Q: What does r2SCAN+SOC give for C12H9ClMnN8 (space group P-1)?
A: The magnetocrystalline anisotropy energy per unit volume is 0.016 MJ/m³ and the anisotropy energy E_ani is 0.033 meV per magnetic atom.

Task: estimate the DFT (PBEsol) result for BaFeGeO6 (space group P312) (keeping the BaRuGeO6 lattice).
Answer: density of electronic states g(E) within roughly 0.2 eV on either side of the Fermi level 0.587 states/eV per atom, electron spin polarization in an energy window around E_F 62.67 % and maximum spin magnetic moment on a single atom 1.777 μB

Task: estimate the r2SCAN+rVV10 result for cubic antiperovskite Ba3BiN.
Answer: average Bader charge of Ba 1.25 e, average Bader charge of Bi -1.86 e and average Bader charge of N -1.88 e

Task: estimate the r2SCAN meta-GGA result for V6AuSn (space group Amm2).
Answer: K_0 138 GPa

Q: What does r2SCAN+rVV10 give for SbSBr (space group Pnma)?
A: The stiffness matrix element C44 is 17.7 GPa, the stiffness matrix element C55 is 14.5 GPa and the stiffness matrix element C66 is 8.8 GPa.

Q: What does r2SCAN+rVV10 give for PbTe3 (space group P4/nmm)?
A: The DOS at the Fermi level (SOC included) is 0.47 per eV per atom.

Task: estimate the G0W0@PBE result for ZnWO4 (space group P2/c) (geometry: r2SCAN).
Answer: computed band gap 4.40 eV

Task: estimate the r2SCAN+rVV10 result for BaBSe3 (space group P2_1/c).
Answer: average Bader volume of Ba 27.5 Å^3, average Bader volume of B 8.6 Å^3 and average Bader volume of Se 33.0 Å^3

Q: What does r2SCAN+SOC give for the (100) surface of CsLi2Sb (space group Pmmn) (14.3 Å film)?
A: The valence band maximum below the vacuum level is 3.43 eV.

Q: What does r2SCAN meta-GGA give for zinc-blende MgSe (biaxial ε_∥ = -1.5%, (110) plane)?
A: The mean atomic volume is 25.8 Å3/atom.

Q: What does r2SCAN meta-GGA give for a-CuYTi (atomic ratio Cu:Y:Ti = 64:23:13) (remark: a learned potential made the glass)?
A: The density is 6.69 g cm⁻³.

Q: What does HSE06 hybrid DFT give for Rb2GeO2S (space group P-1)?
A: The computed band gap is 4.18 eV.

Q: What does r2SCAN+SOC give for In2GeS4 (space group Pnma) (remark: The undoped crystal's own electrons and holes change the coefficient by 10 μV/K or more up to 10¹⁸ per cm³ at 900 K, and the second set's often at heavier doping and lower temperature too. Those values hang on the gap, and on giving electrons and holes the same relaxation time. r2SCAN usually makes a gap too narrow. HSE06 gives these bands a gap of 1.30 eV)?
A: The ratio of electrical conductivity to relaxation time at 600 K without doping is 0.00059 ×10¹⁸ per Ω m s and the ratio of electrical conductivity to relaxation time at 900 K without doping is 0.020 ×10¹⁸ per Ω m s.

Q: What does r2SCAN meta-GGA give for ReP4 (space group Pbca)?
A: The main component V_zz of the EFG tensor at Re is 16.2 ×10²¹ V/m², the asymmetry parameter of the electric field gradient at Re is 0.96, the size of the Re NMR quadrupolar coupling C_Q is 761 MHz and the highest zero-field quadrupole resonance frequency of the Re nuclei is 202 MHz.

Task: estimate the r2SCAN meta-GGA result for the 119Sn nuclear gamma resonance (NGR) spectrum of PtSnGe (space group F-43m).
Answer: Sn isomer shift relative to CaSnO3 or SnO2 1.97 mm/s and QS(Sn) 0.00 mm/s

Task: estimate the DFT (PBEsol) result for Ca2PdNiZn (space group Imm2) (remark: without LO-TO splitting).
Answer: highest Γ-point phonon frequency 220 cm-1

Task: estimate the r2SCAN meta-GGA result for Ca3GaAs3 (space group Pnma) (at 300 K).
Answer: median heat-carrier speed in the most thermally conductive direction 1.7 km s⁻¹ and median relaxation time of heat-carrying phonons along the highest-κ direction 5.5 ps

Task: estimate the r2SCAN meta-GGA result for electron self-trapping in Ca2TiO4 (space group Pnma).
Answer: stabilisation energy of the self-trapped state 0.63 eV, level depth from the CBM (E_CBM − E) 1.85 eV, lattice distortion energy 1.22 eV and hopping activation energy E_a 0.39 eV

Q: What does r2SCAN+rVV10 shifted to the HSE06 gap give for Cs2K3CuAs2 (space group P6_3/mmc)?
A: The refractive index extrapolated to infinite wavelength is 2.49, the clamped-ion dielectric permittivity ε(∞) is 6.22, the index of refraction at 589 nm is 2.59, the birefringence Δn at long wavelengths is 0.482, the birefringence at a wavelength of 589 nm is 0.001 and the direct-transition absorption onset at α = 1 × 10⁴ cm⁻¹ is 1.49 eV.

Q: What does r2SCAN meta-GGA give for NaVO2F2 (space group P2_1)?
A: The mean on-site interatomic force constant (IFC) for Na is 55 N/m, the mean on-site interatomic force constant (IFC) for V is 658 N/m, the mean on-site interatomic force constant (IFC) for O is 276 N/m and the mean on-site interatomic force constant (IFC) for F is 128 N/m.

Task: estimate the r2SCAN+rVV10 result for RaSrI4 (space group R-3m).
Answer: m_e* 0.53 m_e

Q: What does r2SCAN meta-GGA give for ZrTiIr2Sb2 (space group Pm)?
A: The m_e* is 0.72 m_e.

Task: estimate the r2SCAN+rVV10 result for SnN2F4 (space group P-1) (remark: has imaginary modes).
Answer: largest imaginary phonon frequency -17 cm-1 and ω_max 2413 cm-1

Task: estimate the rev-vdW-DF2 result for LiGeBiSe3 (space group P3m1).
Answer: second-order elastic constant C13 23.79 GPa, second-order elastic constant C33 58.19 GPa, second-order elastic constant C44 20.20 GPa, Poisson's ratio (Voigt–Reuss–Hill average) 0.261, polycrystalline longitudinal sound velocity 3.466 km s⁻¹ and shear sound speed (polycrystalline) 1.970 km s⁻¹